Simulation summary

LaAg2 (Cmcm)
functional: r²SCAN
L*: 81
CIELAB a*: 0.00
yellowness (b*): 1
CIELAB chroma C*: 1

NbW6Mo (Cmmm)
functional: r²SCAN
L*: 80
CIELAB a*: 1
yellowness (b*): 3
CIELAB chroma C*: 3

Sr2RuGaN (P4/mmm)
functional: r²SCAN
L*: 86
CIELAB a*: -3
yellowness (b*): 3
CIELAB chroma C*: 4

cubic AgTe3 (silver telluride) (Im-3m, No. 229)
functional: r²SCAN+rVV10
L*: 94
CIELAB a*: -9
yellowness (b*): 29
CIELAB chroma C*: 30

orthorhombic La-Ag-Zn compound La2Ag3Zn2 (Cmcm, No. 63)
functional: r²SCAN
L*: 82
CIELAB a*: 0.00
yellowness (b*): 5
CIELAB chroma C*: 5

orthorhombic Ca-Ag-Sn compound CaAg2Sn3 (Immm, No. 71)
functional: r²SCAN
L*: 86
CIELAB a*: 1
yellowness (b*): 6
CIELAB chroma C*: 6

hexagonal Sc3Zr3NiTe2 (scandium zirconium nickel telluride) (P-62m, No. 189)
functional: r²SCAN
L*: 73
CIELAB a*: 6
yellowness (b*): 1
CIELAB chroma C*: 6

monoclinic Ag-Au-Ga compound Ag2Au4Ga (C2/m, No. 12)
functional: r²SCAN
L*: 90
CIELAB a*: -2
yellowness (b*): 10
CIELAB chroma C*: 10

trigonal molybdenum hemicarbide (P-31m, No. 162)
functional: r²SCAN
L*: 79
CIELAB a*: 0.00
yellowness (b*): 2
CIELAB chroma C*: 2

monoclinic Cu-Ag-Au compound Cu2Ag2Au5 (C2/m, No. 12)
functional: r²SCAN
L*: 85
CIELAB a*: 2
yellowness (b*): 13
CIELAB chroma C*: 13

tetragonal SrIrPdGe2 (strontium iridium palladium germanide) (I-4m2, No. 119)
functional: r²SCAN
L*: 71
CIELAB a*: 7
yellowness (b*): 4
CIELAB chroma C*: 8

tetragonal Sr-Rh-Pd-Bi compound Sr2Rh3PdBi4 (P-4m2, No. 115)
functional: r²SCAN+rVV10
L*: 72
CIELAB a*: 3
yellowness (b*): 12
CIELAB chroma C*: 13

tetragonal Zr-Ti-Mo-Rh compound ZrTiMoRh (P4mm, No. 99)
functional: r²SCAN
L*: 81
CIELAB a*: -2
yellowness (b*): 6
CIELAB chroma C*: 6

orthorhombic Ir-In-Sn compound IrInSn3 (Pmma, No. 51)
functional: r²SCAN
L*: 79
CIELAB a*: -1
yellowness (b*): 3
CIELAB chroma C*: 3

trigonal Pt-Zn-Al compound Pt3Zn2Al (P-3m1, No. 164)
functional: r²SCAN
L*: 78
CIELAB a*: 5
yellowness (b*): 16
CIELAB chroma C*: 16

HfAuIn (I4/mmm)
functional: r²SCAN
L*: 82
CIELAB a*: -3
yellowness (b*): -1
CIELAB chroma C*: 3